crystal, space group, functional, result
Bi2Sr2O2Te3, C2/m, r²SCAN+rVV10, K_0 38 GPa
NpCdErO6, P42nm, r²SCAN, in-plane (ab) hole effective mass 4.0 m₀; hole effective mass along the c axis 4.3 m₀